Simulation summary

We ran r²SCAN+rVV10 and HSE06 on orthorhombic YbO₂H₂Cl (Pnma, no. 62) and found that its high-frequency relative permittivity is 3.29, its lattice contribution to the static dielectric constant is 6.88, its refractive index (RI) is 1.81, its Δn is 0.059, its electronic zero-frequency reflectivity R(0) is 0.084 and its αel is 7.00 Å³ per formula unit. When In0.8125Al0.1875P/InAs0.1875P0.8125 on InP(001) is calculated with HSE06+SOC, the CBO (second layer − the first layer) is -0.340 eV, the VBO (first layer − the second layer) is -0.170 eV, the calculated energy gap of the first layer is 1.676 eV and the calculated energy gap of the second layer is 1.166 eV. When trigonal Ga₃ScN₄ (P3m1, no. 156) is calculated with r2SCAN, the calculated band gap Eg is 2.5 eV. When rhombohedral Al₄BAs₃Bi₂ (R3m, no. 160) is calculated with N12, the N(E) within ~0.2 eV of EF is 0.062 states/eV per atom. We ran r²SCAN+rVV10 on monoclinic OsAg₃Br₆Cl₂ (C2/m, no. 12) and found that its number of 4d electrons per silver atom in filled states is 9.8, its occupied Ag 4d band centre relative to EF is -2.76 eV, its number of 5d electrons per osmium atom in filled states is 6.2, its occupied Os 5d band centre relative to EF is -3.63 eV, its number of 4p electrons per bromine atom in filled states is 5.3 and its occupied Br 4p band centre relative to EF is -2.97 eV. When tetragonal Al₂GaNb (I4̄m2, no. 119) is calculated with r2SCAN, the reflectance at 450 nm is 53 %, the reflectance at 550 nm is 50 %, the reflectance at 633 nm is 53 % and the reflectance at 650 nm is 53 %. When CaVSi2O6 (C2/c) (at 300 K) is calculated with r²SCAN+U, the size of cubic forces relative to harmonic forces in per cent for classical thermal motion is 14, the percentage of the inverse lifetime of heat-carrying phonons due to four-phonon collisions is 10 and the wave-like tunneling share of κL in percent is 7. We ran r²SCAN with HSE06 band edges on Si substituting for C in monoclinic dimagnesium tricarbide (Mg₂C₃) (C2/m, no. 12) (Wyckoff position 2a (0, 0, 0)) and found that its acceptor ionization energy (0/−) is 1.70 eV, its charge-state transition level (0/−) under the CBM is 0.60 eV, its charge-state transition level (−/2−) referenced to the VBM is 2.10 eV and its charge-state transition level (−/2−) under the CBM is 0.20 eV. We ran r²SCAN+U on monoclinic MoVSr₄O₈ (C2/m, no. 12) and found that its K/μ is 1.73, its P-wave velocity VP is 6.65 km/s, its transverse speed of sound is 3.80 km/s, its mean sound velocity vm is 4.23 km/s, its Debye temperature TD is 525 K and its minimum phonon thermal conductivity is 1.4 W/mK. When monoclinic Ag₅LaBa₂O₆ (C2/m, no. 12) is calculated with r2SCAN, the E_above_hull is 91 meV per atom, the cohesive energy of the solid is 4.33 eV atom⁻¹ and the crystallographic density Dx is 7.30 g/cm^3. We ran r2SCAN on hexagonal Zn₃Pt₂NiHf₃ (P6̄2m, no. 189) and found that its bulk elastic modulus is 163 GPa. When triclinic Mo₂ZnO₄ (P1̄, no. 2) is calculated with r²SCAN+U, the a-axis hole mass mh,a is 0.36 m_e, the mh at 9° to the (001) plane normal is 11 m_e and the mh* normal to the ac plane is 27 m_e. We ran r²SCAN+rVV10 on hexagonal Au₂LaCaSb₂ (P6₃/mmc, no. 194) and found that its zz component of the Ca electric-field-gradient tensor in its principal axis system is 0.29 ×10²¹ V/m², its η of the EFG at Ca is 0.00, its abs(CQ) for Ca is 0.288 MHz, its highest nuclear quadrupole resonance frequency of calcium is 0.062 MHz, its zz component of the La electric-field-gradient tensor in its principal axis system is 4.71 ×10²¹ V/m² and its η of the EFG at La is 0.00. We ran r²SCAN, for the best-conducting or the mean polarisation on SrY3Te4 (R-3m) and found that its lowest plasmon energy for the electric field along the most conductive direction or averaged over directions is 1.96 eV. We ran HSE06+SOC on orthorhombic lanthanum disulphide and found that its electrical conductivity per relaxation time σ/τ of the undoped material at 900 K is 0.0027 ×10¹⁸ per Ω m s. We ran r2SCAN on migration of the Ag interstitial in zinc-blende boron monoarsenide (F4̄3m, no. 216) (charge state +1) and found that its migration barrier in all three dimensions is 1.15 eV. We ran r²SCAN with HSE06 band edges on the Si(111)–ZrOs interface (remark: this method failed its lab check) and found that its Schottky barrier to the conduction band is 0.29 eV and its Schottky barrier to the valence band is 0.83 eV. When orthorhombic SnGeSi₂C₂ (Pmm2, no. 25) (periodic 2/2 multilayer) is calculated with vdW-DF2, the calculated band gap Eg is 0.0 eV. We ran r2SCAN on orthorhombic AuMgCsSe₂ (Cmme, no. 67) (at the lattice parameters of CsMgAuTe₂) (remark: without LO-TO splitting) and found that its maximum zone-center phonon frequency (no LO-TO splitting) is 303 cm^-1. We ran PBEsol+DMFT on tetragonal Ni₂HfB₂ (I4/mmm, no. 139) and found that its long-time d-shell moment in the paramagnet (maximum over sites) is 0.087 Bohr magnetons, its maximum equal-time d-shell moment is 1.074 Bohr magnetons and its effective mass enhancement is 1.187. When N substituting for O in α-Bi₂O₅Se (defect on 8d at 0.42, 0.15, 0.17, under the growth conditions where it forms most easily) is calculated with r²SCAN+rVV10 with HSE06 band edges, the energy of defect formation with the Fermi level at the gap centre is 3.05 eV. When orthorhombic Bi₃InBa₃ (Cmce, no. 64) is calculated with r²SCAN+rVV10 shifted to the HSE06 gap, the calculated absorption onset energy minus bandgap is 0.38 eV, the threshold energy for direct absorption of 10 per micrometer is 1.49 eV, the direct absorption coefficient at 589 nm is 29 per μm and the ideal solar conversion efficiency of a 0.5 micron thick PV cell without phonon-assisted absorption is 10.4 %. We ran HSE12s on trigonal Zn₃SrBa₃Br₁₄ (P31m, no. 157) and found that its calculated minimum vertical band gap is 4.311 eV. When tetragonal Mo₃Nb₂ (I4/mmm, no. 139) is calculated with r2SCAN, the DOS at the Fermi level is 0.52 per eV per atom.